Simulation summary

Q: What does GGA-PBEsol give for LuSc2N (No. 166)?
A: The volume of the unit cell (hexagonal axes, Z = 3) is 220.1 Å³.

Q: What does PET-OMat-S (machine-learned potential) give for YCu4Si2 (No. 139)?
A: The cell volume (14 atoms) is 198.8 Å³.